Computed values

r2SCAN+rVV10 predicts that Fd-3m Si(110) on Pnma LaRhO3(100) has a work of separation of 3.18 J/m², a shortest distance across of 1.68 Å and an interface dipole of 1.09 eV.
r2SCAN+rVV10 predicts that Pm-3m CoAl(110) on R-3m KSmS2(0001), fit 2 (remark: this method failed a lab check: work of separation) has a work of separation of 0.346 J/m².
r2SCAN+rVV10 gives a ferroelectric orthorhombic HfO₂(110)/GaAs(110) junction a work of separation of 0.907 J/m², a shortest distance across of 1.79 Å and an interface dipole of -1.02 eV.
r2SCAN+rVV10 gives a cubic BN(110)/BaMg₂P₂(101̄1) junction a work of separation of 0.63 J/m², a shortest distance across of 2.17 Å and an interface dipole of 0.80 eV.
r2SCAN+rVV10 gives a ScNi₂(100)/HoS(100) junction a work of separation of 2.03 J/m², a shortest distance across of 2.27 Å and a contact potential of 1.90 eV.
r2SCAN+rVV10 predicts that an YbHg(110)/AlSb(110) junction (remark: this method failed a lab check: work of separation) has a work of separation of 1.42 J/m².
r2SCAN+rVV10 gives a GaSb(111)A/Bi₂Te₃(0001) junction a work of separation of 0.43 J/m² and a shortest distance across of 2.92 Å.
r2SCAN+rVV10 gives P42/mnm TaO2(100) on Pmmn Cu3Sn(100) a work of separation of 0.91 J/m², a shortest distance across of 2.11 Å and a contact potential of 0.15 eV.
r2SCAN+rVV10 predicts that a BiOCl(001)/SnO₂(100) junction has a work of separation of 0.221 J/m², a shortest distance across of 2.98 Å and an interface dipole of -0.277 eV.
r2SCAN+rVV10 gives a NiTe₂(0001)/HfS₂(0001) junction (remark: this method failed a lab check: work of separation) a work of separation of 0.306 J/m².
r2SCAN+rVV10 gives a Sn(100)/LaSb(100) junction, coincidence cell 2 a work of separation of 0.928 J/m², a shortest distance across of 3.01 Å and a contact potential of 0.189 eV.
r2SCAN+rVV10 predicts that a CuMnAs(001)/BaTiF₆(101̄0) junction (remark: this method failed a lab check: work of separation) has a work of separation of 0.36 J/m².
r2SCAN+rVV10 gives a NbB(001)/La₃TaO₇(001) junction, coincidence cell 2 (remark: this method failed a lab check: work of separation) a work of separation of 2.00 J/m².
r2SCAN+rVV10 gives Fm-3m Ag(111) on R-3c CaCO3(10-11) (remark: this method failed a lab check: work of separation) a work of separation of 0.432 J/m².
r2SCAN+rVV10 predicts that a BeTe(110)/NaCl(100) junction, coincidence cell 2 has a work of separation of 0.201 J/m², a shortest distance across of 3.27 Å and an interface dipole of 0.0725 eV.
r2SCAN+rVV10 predicts that P63/mcm Hf5Al3N(0001) on P63/mmc InSe(0001) (remark: this method failed a lab check: work of separation) has a work of separation of 2.29 J/m².